According to r2SCAN+SOC, Ni6CuAl [P4/mmm] has an orbital magnetic moment of copper with spins along c of 0.007 μB and an orbital contribution to the Cu magnetic moment with spins oriented along the a axis of 0.004 μB.
According to r2SCAN+SOC, Co3NiAl4 [P4/mmm] has an orbital contribution to the Ni magnetic moment with spins oriented along the a axis of 0.007 μB and an orbital magnetic moment of nickel with spins along c of 0.001 μB.
According to r2SCAN+SOC, Ti2PtGa3 [P63/mmc] has an orbital contribution to the Ti magnetic moment with spins oriented along the a axis of -0.008 μB and a μ_orb of Ti (spins ∥ [120]) of -0.004 μB.
At the r2SCAN+SOC level, Hf2Co2Sn [Cmmm] shows an orbital contribution to the Co magnetic moment with spins oriented along the a axis of 0.060 μB.
According to r2SCAN+SOC, InGaVF6 [P312] has an orbital magnetic moment of vanadium with spins along c of -0.028 μB and an orbital contribution to the V magnetic moment with spins oriented along the a axis of -0.026 μB.
At the r2SCAN+SOC level, ZrNiRhPd [Pmmm] shows an orbital contribution to the Zr magnetic moment with spins oriented along the a axis of -0.002 μB, an orbital contribution to the Ni magnetic moment with spins oriented along the a axis of 0.030 μB, an orbital contribution to the Pd magnetic moment with spins oriented along the a axis of 0.007 μB, a Zr orbital magnetic moment (spin quantization axis along b) of -0.002 μB and a Ni orbital magnetic moment (spin quantization axis along b) of 0.034 μB.
According to r2SCAN+SOC, Tl3Bi2TiTe6 [C2/m] has an orbital contribution to the Bi magnetic moment with spins oriented along [0.45 0 1] of -0.014 μB, an orbital contribution to the Ti magnetic moment with spins oriented along [0.45 0 1] of -0.050 μB, an orbital contribution to the Bi magnetic moment with spins oriented along [1 0 −0.12] of -0.004 μB and an orbital contribution to the Ti magnetic moment with spins oriented along [1 0 −0.12] of -0.042 μB.
According to r2SCAN+SOC, Sr2FeN2 [C2/m] has an orbital contribution to the Fe magnetic moment with spins oriented along [1 0 −0.70] of 0.030 μB and a μ_orb of Fe (spins ∥ [102]) of 0.038 μB.
At the r2SCAN+SOC level, KLiCoO3 [Cmcm] shows an orbital magnetic moment of cobalt with spins along c of 0.042 μB and an orbital contribution to the Co magnetic moment with spins oriented along the a axis of 0.040 μB.
According to r2SCAN+SOC, MnPd6Pt [Fm-3m] has an orbital contribution to the Mn magnetic moment with spins oriented along the a axis of 0.005 μB, an orbital contribution to the Pd magnetic moment with spins oriented along the a axis of 0.021 μB and an orbital contribution to the Pt magnetic moment with spins oriented along the a axis of 0.127 μB.
According to r2SCAN+SOC, NiPdCu [I4mm] has a μ_orb of Ni (spins ∥ [0 2 −3]) of 0.068 μB, a μ_orb of Pd (spins ∥ [0 2 −3]) of 0.018 μB, an orbital contribution to the Ni magnetic moment with spins oriented along [0 1 0.04] of 0.069 μB and an orbital contribution to the Pd magnetic moment with spins oriented along [0 1 0.04] of 0.015 μB.
At the r2SCAN+SOC level, trippkeite (CuAs2O4) shows an orbital magnetic moment of copper with spins along c of 0.026 μB and an orbital contribution to the Cu magnetic moment with spins oriented along the a axis of 0.053 μB.
At the r2SCAN+SOC level, HfFeGe [I4/mmm] shows an orbital magnetic moment of hafnium with spins along c of 0.001 μB and an orbital contribution to the Fe magnetic moment with spins oriented along the a axis of 0.083 μB.
At the r2SCAN+SOC level, MnGaTaO6 [P42nm] shows an orbital contribution to the Mn magnetic moment with spins oriented along the a axis of -0.022 μB.
At the r2SCAN+SOC level, BaLa2VO5 [Immm] shows an orbital magnetic moment of vanadium with spins along c of -0.029 μB and an orbital contribution to the V magnetic moment with spins oriented along [1 0.01 0] of -0.028 μB.
At the r2SCAN+SOC level, La12Co6Bi [Im-3] shows a La orbital magnetic moment (spin quantization axis along b) of -0.002 μB, an orbital magnetic moment of lanthanum with spins along c of -0.002 μB and an orbital magnetic moment of cobalt with spins along c of 0.039 μB.